Calculated properties

Task: estimate the HSE06 hybrid DFT result for a neutral vacant vanadium site (site 1 of 2) in HfV3C4 (space group R-3m, No. 166) (cell size N_atoms = 32).
Answer: density of states within about 0.4 eV of the Fermi level 0.293 states/eV per atom

Task: estimate the HISS result for Sr2Ru4Si2AsP (space group Amm2, No. 38).
Answer: density of states within about 0.4 eV of the Fermi level 0.310 states/eV per atom and energy of mixing from SrRu2SiP and SrRu2SiAs in the I4mm structure -2.185 meV/atom

Q: What does OFR2 give for Au substituting for Zr in AlB2-type ZrB2 (space group P6/mmm) (1 in 8)?
A: The density of states within about 0.4 eV of the Fermi level is 0.166 states/eV per atom.

Task: estimate the LAK result for TiMo3S6Te2 (space group P3m1, No. 156) (in the ZrMo3S6Te2 lattice).
Answer: density of states within about 0.4 eV of the Fermi level 0.241 states/eV per atom

Q: What does r2SCAN+SOC give for a vanadium-on-In substitution in NaCl-type InSe (25% V substitution)?
A: The density of states within about 0.4 eV of the Fermi level is 0.454 states/eV per atom, the net spin moment of the cell is 3.03 μB, the largest spin moment on one atom is 2.742 μB and the largest orbital moment on one atom, in size is 0.024 μB.

Q: What does rev-vdW-DF2+SOC give for Sn2MnTe4 (space group C2/m, No. 12)?
A: The density of states within about 0.4 eV of the Fermi level is 0.483 states/eV per atom, the largest spin moment on one atom is 3.794 μB and the largest orbital moment on one atom, in size is 0.056 μB.

Task: estimate the DFT (PBEsol) result for SrPt2Al9 (space group P6/mmm, No. 191).
Answer: density of states within about 0.4 eV of the Fermi level 0.380 states/eV per atom, shear modulus (Hill average) 40.26 GPa, Young's modulus (Hill average) 104.6 GPa, elastic constant C11 156.3 GPa, elastic constant C12 89.03 GPa and elastic constant C13 48.44 GPa

Task: estimate the DFT (PBEsol) result for U2Co3Si (space group P63/mmc, No. 194).
Answer: density of states within about 0.4 eV of the Fermi level 1.571 states/eV per atom, spin polarisation near the Fermi level 2.88 % and largest spin moment on one atom 0.103 μB

Task: estimate the r2SCAN+SOC result for TaNb15 (space group Cmmm, No. 65).
Answer: density of states within about 0.4 eV of the Fermi level 1.384 states/eV per atom

Task: estimate the SOGGA result for a Zr-on-Hf substitution in Hf2V3Fe (space group R-3m, No. 166) (1 out of 8).
Answer: density of states within about 0.4 eV of the Fermi level 1.007 states/eV per atom

Task: estimate the SCAN result for In4Al2N3Sb3 (space group P3m1) (at 0.5 GPa).
Answer: density of states within about 0.4 eV of the Fermi level 0.339 states/eV per atom

Task: estimate the DFT (PBEsol) result for a Cd-on-Mg substitution in MgRh6SiAs3 (space group P-6m2, No. 187) (25% Cd substitution).
Answer: density of states within about 0.4 eV of the Fermi level 0.456 states/eV per atom